Q: What does r2SCAN give for Mg7Rh [R-3m, #166]?
A: The mean Bader atomic volume of magnesium is 13.1 Å3 and the mean Bader atomic volume of rhodium is 64.7 Å3.